| formula | symmetry | case | method | holes' deformation potential [eV] |
|---|---|---|---|---|
| cubic Ag1 Se1 | Pa3̄ | temperature: 300, bands: hse06, carriers: holes, doping: 19 | strained cells' levels (r2SCAN, without spin-orbit coupling) | 2.0 |
| CdSeS | P213 | temperature: 600, bands: hse06, carriers: holes, doping: 19 | strained cells' levels (r2SCAN, without spin-orbit coupling) | 2.5 |